First-principles data

Compound & Space group & Theory & Result \\
\hline
Zr4CuGa & P4/mcc & r²SCAN & cell volume (12 atoms) 237.2 Å³; volume per atom 19.77 Å³ \\
GaAlAs2 & P3m1 & GGA-PBEsol & volume of the conventional unit cell 272.9 Å³; number of formula units Z 3 \\
Mg2Cd3HgSe6 & P3m1 & r²SCAN & conventional cell volume 337.1 Å³; number of formula units Z 1 \\
double perovskite Ba2MgWO6 & Fm-3m & GGA-PBEsol & cell volume 529.1 Å³; number of formula units Z 4 \\
Ga2B5As2Sb5 & R3m & r²SCAN & conventional cell volume (hexagonal axes, 42 atoms) 822.8 Å³ \\
brannerite-type zinc metavanadate & - & r²SCAN & unit-cell volume (Z = 2) 199.6 Å³; volume per atom 11.09 Å³ \\
Zr12In3Bi & Pmmm & r²SCAN & cell volume (16 atoms) 362.6 Å³ \\
Ti3In & Pm-3m & r²SCAN & unit cell volume 74.76 Å³; number of formula units Z 1 \\
TaNbC2 & P-6m2 & PET-MAD-S 1.6 (machine-learned potential) & unit cell volume 52.34 Å³; number of formula units Z 1; volume per atom 13.09 Å³ \\
HfNi2ZnSb2 & R3m & GGA-PBE & cell volume (hexagonal axes, Z = 3) 334.3 Å³; volume per atom 18.57 Å³ \\
PdPb3P4 & I-42m & SevenNet-l3i5 (machine-learned potential) & cell volume V 438.0 Å³; number of atoms in the cell 16 \\
Ru2Al3 & I4/mmm & r²SCAN & cell volume V 135.2 Å³; number of atoms in the cell 10 \\
WMo2NbTe8 & Pm & rev-vdW-DF2 & cell volume 316.2 Å³; number of formula units Z 1; volume per atom 26.35 Å³ \\
TaTiSi & P4/mbm & r2SCAN+SOC & unit-cell volume 187.9 Å³; number of atoms in the cell 12; volume per atom 15.66 Å³ \\
Ba2GdNbO6 & I4/m & r2SCAN0 & unit cell volume 303.6 Å³; number of formula units Z 2; volume per atom 15.18 Å³ \\
cubic zirconium oxide & - & LAK & unit cell volume 135.5 Å³; number of formula units Z 4 \\